DFT results

ZB GaAs, Te-Se pair (Te_As–Se_As) by r2SCAN -> binding energy (positive if they attract) (Se_As(+1) + Te_As(+1) → Se_As–Te_As(+2)) -0.27 eV
wurtzite ZnO (P63mc), In on Zn's site next to Li on Zn's site by PBE0 (remark: Li_Zn probably holds its hole too weakly here) -> binding energy (positive if they attract) (In_Zn(+1) + Li_Zn(-1) → In_Zn–Li_Zn(0)) 0.56 eV
cubic GaSb, Si-Ga pair (Si_Sb–Ga_Sb) by HSE06 (remark: Ga_Sb(0) may not be converged) -> binding energy (positive if they attract) (Fermi level at the valence band's top) 0.03 eV, binding energy (positive if they attract) (between neutral defects) 0.03 eV
monoclinic HfO₂ (P2₁/c), Sc-Al pair (Sc_Hf–Al_Hf) by HSE06 -> binding energy (positive if they attract) (Fermi level at mid-gap) -0.10 eV, binding energy (positive if they attract) (Fermi level at the conduction band's bottom) -0.10 eV